{"compound": "W (100)/ZrS₂ monolayer junction", "method": "r²SCAN+rVV10", "remark": "the sheet didn't stay whole", "unrelaxed work of separation [J/m²]": 3.16, "spacing [Å]": 1.60, "work function of the contact [eV]": 4.18, "change of vacuum level on adding the sheet [eV]": 1.13}
{"compound": "TiTe₂/Bi₂Te₃ monolayer junction", "method": "r²SCAN+rVV10", "unrelaxed work of separation [J/m²]": 0.250, "spacing [Å]": 3.61, "work function of the contact [eV]": 5.03, "change of vacuum level on adding the sheet [eV]": -0.0975}
{"compound": "V (110)/PtSe₂ monolayer junction", "method": "r²SCAN+rVV10", "remark": "the sheet didn't stay whole", "unrelaxed work of separation [J/m²]": 4.03, "spacing [Å]": 1.99, "work function of the contact [eV]": 4.95, "change of vacuum level on adding the sheet [eV]": 0.344}
{"compound": "monolayer WSi2N4 on Mo(111)", "method": "r²SCAN+rVV10", "unrelaxed work of separation [J/m²]": 0.470, "spacing [Å]": 2.82, "work function of the contact [eV]": 4.10, "change of vacuum level on adding the sheet [eV]": -0.995}
{"compound": "NiTe₂/MoTe₂ monolayer junction", "method": "r²SCAN+rVV10", "unrelaxed work of separation [J/m²]": 0.306, "spacing [Å]": 3.64, "work function of the contact [eV]": 4.66, "change of vacuum level on adding the sheet [eV]": -0.231}
{"compound": "monolayer BiOBr on NbSe2", "method": "r²SCAN+rVV10", "unrelaxed work of separation [J/m²]": 0.230, "spacing [Å]": 3.397, "work function of the contact [eV]": 5.784, "change of vacuum level on adding the sheet [eV]": -0.091}
{"compound": "Sb (01-12)/SnSe monolayer junction", "method": "r²SCAN+rVV10", "unrelaxed work of separation [J/m²]": 0.456, "spacing [Å]": 3.33, "work function of the contact [eV]": 4.22, "change of vacuum level on adding the sheet [eV]": -0.0454}
{"compound": "VSe₂/BiOI monolayer junction", "method": "r²SCAN+rVV10", "unrelaxed work of separation [J/m²]": 0.245, "spacing [Å]": 3.539, "work function of the contact [eV]": 5.217}